Compound	Symmetry	Case	Theory	Result
orthorhombic ordered Cd₀.₅Zn₀.₅S	#26	neutral S vacancy (VS), site 2b at 0.5 0.35 0.85, S-rich	r²SCAN	unrelaxed formation energy 4.07 eV; change of net moment 0.0 μB
monoclinic PbCu₂F₆	#12	-	r²SCAN	formation energy -2.1 eV per atom